Sc-Ni-Al compound ScNiAl2 (space group Cmcm) / r²SCAN / bulk modulus 114 GPa
Al2 Ga4 P4 S3(510) surface (space group Cmc21) / r²SCAN / surface energy 0.6 J/m2
As1 Mg2 P3 Sn2 (space group C2), conduction-band electrons / HSE06+SOC / highest power factor over relaxation time (300 K) 21 ×10¹⁰ W/(m K² s) / highest power factor over relaxation time (600 K) 63 ×10¹⁰ W/(m K² s) / highest power factor over relaxation time (900 K) 99 ×10¹⁰ W/(m K² s)
Cu1 La3 S7 Si1 (space group P63) / r²SCAN / rms displacement at 298 K (La, c) 0.089 Å / rms displacement at 298 K (La, perpendicular to c) 0.083 Å / rms displacement at 298 K (Cu, c) 0.135 Å / rms displacement at 298 K (Cu, perpendicular to c) 0.093 Å / rms displacement at 298 K (Si, c) 0.077 Å / rms displacement at 298 K (Si, perpendicular to c) 0.086 Å
Ca-Ir-Ga compound Ca2Ir2Ga3 (space group C2/m) / r²SCAN / bulk modulus 87 GPa
Ba3 Ge1 S5 (space group Pnma) / MS2 / computed band gap 2.6 eV; vs experimental value: band gap = 3.0 eV (orthorhombic, single crystal)
Ba-Pt-In compound BaPt4In4 (space group P42/nmc) / r²SCAN / nearest neighbours (Pt–Pt) 2.68 Å / nearest neighbours (Pt–In) 2.72 Å / nearest neighbours (Ba–Pt) 3.52 Å
barium calcium manganese telluride (BaCaMnTe3) (space group Cmcm) / r2SCAN+rVV10 / mean Bader charge (Ba) 1.43 e / mean Bader charge (Ca) 1.46 e / mean Bader charge (Mn) 0.87 e / mean Bader charge (Te) -1.26 e
non-crystalline 75SiO2-20.8ZrO2-4.2B2O3 (mol%) / r²SCAN (remark: a learned potential made the glass) / static dielectric constant 5.212
barium zinc ruthenium oxide (Ba3ZnRu2O9) (space group P-3m1) / r2SCAN shifted to the HSE06 gap / refractive index at 589 nm (across c) 2.79 / refractive index at 589 nm (along c) 2.83
barium rhodium silicide (Ba2Rh2Si) (space group C2/c) / r²SCAN / states at the Fermi level 0.62 per eV per atom
Ti-Rh-Ir compound Ti4RhIr (space group C2/m) / r²SCAN / elastic constant (C11) 277 GPa / elastic constant (C12) 128 GPa / elastic constant (C13) 118 GPa / elastic constant (C22) 325 GPa / elastic constant (C23) 117 GPa / elastic constant (C33) 329 GPa
YRuSn3 (space group I4mm) / r²SCAN / interband ε2 (3 eV) 14 / interband ε2 (5 eV) 10
Zr-V-Ir compound ZrVIr (space group Amm2) / r²SCAN / absorption of a small sphere in water (400 to 700 nm) 11 μm²/μm³ / absorption of a small sphere in water (700 to 1350 nm) 3.5 μm²/μm³
Ni-Pd compound NiPd2 (space group Pnma) / r²SCAN / site moments (Ni) 1.14 μB
half-Heusler VCoSn (space group F-43m) / r2SCAN+SOC (remark: The undoped crystal's own electrons and holes change the coefficient by 10 μV/K or more up to 10¹⁸ per cm³ at 600 K and up to 10¹⁹ at 900 K, and the second set's often at heavier doping and lower temperature too. Those values hang on the gap, and on giving electrons and holes the same relaxation time) / undoped Seebeck coefficient with scattering by density of states (600 K) -671 μV/K / undoped Seebeck coefficient with scattering by density of states (900 K) -417 μV/K
1T-titanium(IV) telluride, Bi dopant on a Ti site, substituted fraction x = 1/9 / HSEsol / density of states within about 0.4 eV of the Fermi level 0.249 states/eV per atom
Lu2FeS4 (space group Fd-3m), Au substituting for Fe, 1 in 4 / r²SCAN / density of states within about 0.4 eV of the Fermi level 0.200 states/eV per atom / spin polarisation near the Fermi level -81.38 % / net spin moment of the cell 13 μB / largest spin moment on one atom 3.626 μB
Cr-Cd compound CrCd3 (space group Pm-3m) / LDA (remark: not the ground state) / net moment 0.9 μB/atom
CaIrGaSi (space group R3m) / r²SCAN / resistivity from phonons at 300 K (in the basal plane) 18.20 μΩ cm / resistivity from phonons at 300 K (along c) 43.00 μΩ cm / electron-phonon coupling constant λ 0.581 / electrons' mean free path at 300 K 5.629 nm
As3 Sb1 Si2 Zn2(11-1) surface (space group C2), ZnAs-terminated, with SiAs beneath, from the bulk band edges / r²SCAN / surface ionization energy 5.0 eV
calcium cobalt zinc nitride (Ca2CoZnN) (space group P4/mmm) / r²SCAN / wavelength (dip in reflectance) 440 nm / reflectance (dip in reflectance) 40 %
Mg6 O8 Si1 (space group Fm-3m) / r2SCAN shifted to the HSE06 gap / refractive index at long wavelengths 1.66 / electronic permittivity 2.76 / refractive index at 589 nm 1.67 / Abbe number 75 / onset of direct absorption at 1 per μm 6.86 eV / computed onset above band gap 0.02 eV
magnesium cobalt zinc silicide (MgCo10Zn4Si5) (space group P4/m) / r²SCAN / computed band gap 0.0 eV
As1 N1 Sr6 (space group C2/m), under uniaxial strain of -3% in the [100] direction / TASK / density of states within about 0.2 eV of the Fermi level 0.698 states/eV per atom
C8H3BrS3 (space group P21/c) / r2SCAN+rVV10 shifted to the HSE06 gap / refractive index at long wavelengths 2.03 / electronic permittivity 4.10 / refractive index at 589 nm 2.11 / birefringence at long wavelengths 0.477 / birefringence at 589 nm 0.545 / Abbe number 15
non-crystalline Si42.86N57.14, Cl dopant on a N site, averaged over sites / HSE06 (remark: this method missed its lab check in oxides; a learned potential made the glass) / vertical level above valence band (charge +1 to 0) 2.86 eV / vertical level below conduction band (charge +1 to 0) 1.38 eV
Ca1 Cl6 Ge1 In2 (space group R3) / LDA / hole mass (harmonic mean over directions) 1.780 m_e
W-Cr-Ni compound WCrNi14 (space group P4/mmm) / r²SCAN / mean Bader charge (W) 0.81 e / mean Bader charge (Cr) 0.90 e / mean Bader charge (Ni) -0.12 e
bonaccordite (Ni2FeO2(BO3)) / r2SCAN+U / other spins edge below the valence band top 0.08 eV / other spins edge above the conduction band bottom 1.49 eV
CoSbS4 (space group C2/m), on the lattice of CoAsS4 / rVV10 / lowest optical phonon at the zone centre (negative if imaginary) 116.7 cm⁻¹
Al1 As1 Mn1 O6 (space group P312) / r2SCAN+U / bulk modulus 227 GPa